Computed values

| Crystal | Symmetry | Case | Theory | Remark | Result |
|---|---|---|---|---|---|
| V4AlSnC2 | P-6m2 | - | DFT-r2SCAN | - | resistivity–mean free path product along the worst axis 48.3 ×10⁻¹⁶ Ω m² |
| rhombohedral PtCuZn6 | R-3m, #166 | - | DFT-r2SCAN | - | mean Bader charge on platinum atoms -1.14 e; mean Bader charge on copper atoms -0.27 e; mean Bader charge on zinc atoms 0.24 e |
| orthorhombic MnCoPtNi | Pmmm, #47 | - | DFT-HSE06 | - | density of states within about 0.2 eV of the Fermi energy 0.257 states/eV per atom; spin polarization near EF -37.83 %; GH 68.35 GPa; VRH Young's modulus 177.6 GPa; maximum local spin moment 4.223 μ_B; Poisson's ratio νH in the Hill approximation 0.299 |
| monoclinic PbBi4S7 | Cm, #8 | - | r2SCAN+rVV10 | - | mean Bader charge on lead atoms 1.10 e; mean Bader charge on bismuth atoms 1.38 e; mean Bader charge on sulfur atoms -0.94 e |
| trigonal MgBeMn2Al4Mo3O16 | P3m1, #156 | - | DFT-HSE06 | - | mean atomic volume 10.1 Å3/atom |
| alpha-NaFeO2-type SrHfN2 | R-3m | - | DFT-r2SCAN | - | linear strain along a (%) per 1% increase in volume 0.34; percent change in lattice parameter c per 1% change in volume 0.31 |
| Ba3Sr2Pd2 | C2/m | - | DFT-r2SCAN | metallic, and in good metals electrons carry most of the heat | ratio of bulk to shear moduli (K/G) 1.97; compressional wave velocity 2.40 km s⁻¹; S-wave velocity VS 1.32 km s⁻¹; mean sound velocity vm 1.47 km s⁻¹; Debye temperature (ΘD) 126 K; minimum lattice thermal conductivity 0.23 W m-1 K-1 |
| Co4Al13 | C2/m | - | DFT-r2SCAN | - | interband contribution to ε2 at 3 eV 21; interband contribution to ε2 at 5 eV 13 |
| bixbyite In2O3 | Ia-3 | W on In's site next to a vacancy of In | DFT-HSE06 | the host may rearrange around W_In–v_In(+3); shallow levels aren't counted | highest stable charge state q_max 3 e |
| tetragonal In3AlSb4(101) slab | I-42m, #121 | Sb-terminated, with In beneath, from the bulk band edges | r2SCAN+rVV10 | - | E_vac − E_VBM 4.68 eV |
| InI2 | - | thin film exposing the (001) face, around 11 Å in thickness | DFT-HSE06 | - | computed band gap 2.49 eV |
| tetragonal Tl2PdF5 | P4/mmm, #123 | - | DFT-r2SCAN | - | me* (DOS) 1.7 m_0; 300 K effective density of conduction-band states NC 5.7e+19 cm⁻³; energy distance to the next-lowest conduction band with the same spin orientation 0.10 eV; effective mass (holes) 0.53 m_0; hole density-of-states effective mass 6.6 m_0; NV (300 K) 4.3e+20 cm⁻³ |
| rhombohedral TaWS2Se2 | R3m, #160 | arsenic-for-sulfur substitution (next to 3 W), dopant: As, 5.56% | HSE06+D3(BJ) | doubtful: the cell isn't fully relaxed | density of states within about 0.4 eV of the Fermi energy 0.260 states/eV per atom |
| rhombohedral Cd4ZnSTe4 | R3m, #160 | (11-20)-plane biaxial strain: -1.5%, cell clamped out of plane | PET-MAD-S 1.6 (machine-learned potential) | - | lowest Γ-point phonon frequency excluding acoustic modes (imaginary reported as negative) 18.64 cm⁻¹ |
| ilmenite-type CuVO3 | R-3 | - | DFT-r2SCAN | - | formation energy per atom -1.92 eV/atom |
| film of NiMnSb(111) [F-43m] on ZrO2(101) [P4_2/nmc] | - | - | r2SCAN+rVV10 | - | shortest interfacial contact distance 1.90 angstrom; potential step due to the interface dipole -0.70 eV |